First-principles data

| crystal | space group | system | theory | result |
|---|---|---|---|---|
| calcium vanadium oxide (CaV3O8) | P21/m, monoclinic | - | r²SCAN+U | bulk modulus B 61 GPa |
| Li9NS3 | Pm-3m, cubic | - | DFT-r2SCAN | mean phonon frequency ⟨ω⟩ for Li atoms 362 cm⁻¹; mean phonon frequency ⟨ω⟩ for N atoms 408 cm⁻¹; mean phonon frequency ⟨ω⟩ for S atoms 211 cm⁻¹ |
| YAg2Zn2 intermetallic | C2/m, monoclinic | - | DFT-r2SCAN | CIE L* 78; CIE 1976 a* coordinate 3; CIELAB b* -1; C* value in CIELAB color space 3 |
| ScPd2Ga2Sn intermetallic | P-3m1, trigonal | - | DFT-r2SCAN | density of states at the Fermi energy including spin-orbit interaction 0.45 per eV per atom |
| scandium magnesium iridium boride (Sc2Mg2Ir4B) | I4/mmm, tetragonal | - | DFT-r2SCAN | Sc 3d PDOS at E_F (states/eV/Sc atom) 0.16; Ir 5d PDOS at E_F (states/eV/Ir atom) 0.17; B 2p PDOS at E_F (states/eV/B atom) 0.28 |
| thallium holmium selenide (TlHoSe2) | R-3m, rhombohedral | T = 300 K | r²SCAN+rVV10 | phonon thermal conductivity along the a axis 1.8 W m-1 K-1; LTC along the b-axis 1.8 W m-1 K-1; κ_L along c 1.3 W m-1 K-1 |
| RbCuUSe4 | P21/m | - | r²SCAN+rVV10 | total magnetic moment per atom 0.21 μB per atom |
| SrInUBr6 | P-31c | - | r²SCAN+U | indium 5s occupation number per atom 2.0; normalized first moment of the occupied In 5s projected density of states about the VBM -3.37 eV; indium 5p occupation number per atom 0.7; uranium 6d occupation number per atom 1.7; uranium 5f occupation number per atom 3.2; normalized first moment of the occupied U 5f projected density of states about the VBM -0.07 eV |